Formula  Symmetry  Method  Result
Rb2TeSeS4  P1  optB88-vdW  cell volume V 251.5 Å³; number of atoms in the cell 8; volume per atom 31.43 Å³
KBa3V4O12  Pmmm  PBE+U  cell volume V 248.8 Å³; number of atoms in the cell 20
CsNaMoBr6  P312  r2SCAN+U+rVV10  cell volume V (Z = 1) 346.1 Å³
CsCl-type CdO  -  PBE0  cell volume V (Z = 1) 24.02 Å³; volume per atom 12.01 Å³
ZrRhNiGa  F-43m  DFT-HSE06  cell volume V 237.6 Å³; number of atoms in the cell 16
LaN2  Fm-3m  PET-MAD-S 1.6 (machine-learned potential)  cell volume V 191.1 Å³; number of atoms in the cell 12
Ni3Ga  I4/mmm  PET-OMat-S (machine-learned potential)  cell volume V 91.29 Å³; number of formula units Z 2
Li3O2  P63/mmc  DFT-r2SCAN  cell volume V (10 atoms) 92.80 Å³
In3Al2As4Sb  Cm  PET-OMat-S (machine-learned potential)  cell volume V 566.5 Å³; number of atoms in the cell 20
Mg3S2Se  P63mc  DFT-r2SCAN  cell volume V 284.8 Å³; number of formula units Z 2; volume per atom 23.73 Å³
La3In5O12  Ia-3d  DFT-HSE06  cell volume V 2378 Å³; number of atoms in the cell 160; volume per atom 14.86 Å³
MgFeF4  Cmmm  DFT-PBEsol  cell volume V (Z = 2) 138.5 Å³
LaZn5  F-43m  DFT-PBEsol  cell volume V (Z = 4) 430.7 Å³
SiC  Imm2  HISS  cell volume V 127.8 Å³; number of atoms in the cell 12
Pb2SiGeO8  Pm  MACE-MPA-0 (machine-learned potential)  cell volume V 140.0 Å³; number of formula units Z 1
CaCu2O4  I41/amd  r2SCAN+U+rVV10  cell volume V 351.7 Å³; number of formula units Z 4